Ba2Ag2ZnO2Se2 [Cmce], holes
functional: HSE06 + SOC
absolute Seebeck coefficient S(T = 300 K) at doping level N = 1e+18 cm⁻³: 489 μV/K
absolute Seebeck coefficient S(T = 300 K) at doping level N = 1e+19 cm⁻³: 295 μV/K
absolute Seebeck coefficient S(T = 300 K) at doping level N = 1e+20 cm⁻³: 127 μV/K
absolute Seebeck coefficient S(T = 300 K) at doping level N = 1e+21 cm⁻³: 48 μV/K

Al₂BaSi₃O₄N₄ [Cmc2₁], electron transport
functional: r2SCAN + SOC
absolute Seebeck coefficient S(T = 300 K) at doping level N = 1e+18 cm⁻³: -424 μV/K
absolute Seebeck coefficient S(T = 300 K) at doping level N = 1e+19 cm⁻³: -232 μV/K
absolute Seebeck coefficient S(T = 300 K) at doping level N = 1e+20 cm⁻³: -79 μV/K

BaSF [C2/m], holes
functional: HSE06 + SOC
absolute Seebeck coefficient S(T = 300 K) at doping level N = 1e+18 cm⁻³: 741 μV/K
absolute Seebeck coefficient S(T = 300 K) at doping level N = 1e+19 cm⁻³: 543 μV/K
absolute Seebeck coefficient S(T = 300 K) at doping level N = 1e+20 cm⁻³: 344 μV/K
absolute Seebeck coefficient S(T = 300 K) at doping level N = 1e+21 cm⁻³: 143 μV/K

rock-salt CsBr [Fm-3m], electrons
functional: HSE06 + SOC
absolute Seebeck coefficient S(T = 300 K) at doping level N = 1e+18 cm⁻³: -368 μV/K
absolute Seebeck coefficient S(T = 300 K) at doping level N = 1e+19 cm⁻³: -181 μV/K
absolute Seebeck coefficient S(T = 300 K) at doping level N = 1e+20 cm⁻³: -53 μV/K

AlN [R3m], p-type conduction
functional: r2SCAN + SOC
absolute Seebeck coefficient S(T = 300 K) at doping level N = 1e+18 cm⁻³: 628 μV/K
absolute Seebeck coefficient S(T = 300 K) at doping level N = 1e+19 cm⁻³: 431 μV/K
absolute Seebeck coefficient S(T = 300 K) at doping level N = 1e+20 cm⁻³: 249 μV/K
absolute Seebeck coefficient S(T = 300 K) at doping level N = 1e+21 cm⁻³: 118 μV/K

BiAs₃S₆ [P2₁/m], p-type conduction
functional: r2SCAN + SOC
remark: The undoped crystal's own electrons and holes change the coefficient by 10 μV/K or more up to 10¹⁹ per cm³ at 900 K, and the second set's often at heavier doping and lower temperature too. Those values hang on the gap, and on giving electrons and holes the same relaxation time. r2SCAN usually makes a gap too narrow. HSE06 gives these bands a gap of 1.26 eV
absolute Seebeck coefficient S(T = 300 K) at doping level N = 1e+18 cm⁻³: 577 μV/K
absolute Seebeck coefficient S(T = 300 K) at doping level N = 1e+19 cm⁻³: 380 μV/K
absolute Seebeck coefficient S(T = 300 K) at doping level N = 1e+20 cm⁻³: 189 μV/K
absolute Seebeck coefficient S(T = 300 K) at doping level N = 1e+21 cm⁻³: 28 μV/K

Y2Te4O11 [C2/c], holes
functional: r2SCAN + SOC
absolute Seebeck coefficient S(T = 300 K) at doping level N = 1e+18 cm⁻³: 624 μV/K
absolute Seebeck coefficient S(T = 300 K) at doping level N = 1e+19 cm⁻³: 427 μV/K
absolute Seebeck coefficient S(T = 300 K) at doping level N = 1e+20 cm⁻³: 238 μV/K

tetragonal CsN₃ [I4/mcm], p-type conduction
functional: HSE06 + SOC
absolute Seebeck coefficient S(T = 300 K) at doping level N = 1e+18 cm⁻³: 789 μV/K
absolute Seebeck coefficient S(T = 300 K) at doping level N = 1e+19 cm⁻³: 591 μV/K
absolute Seebeck coefficient S(T = 300 K) at doping level N = 1e+20 cm⁻³: 395 μV/K
absolute Seebeck coefficient S(T = 300 K) at doping level N = 1e+21 cm⁻³: 209 μV/K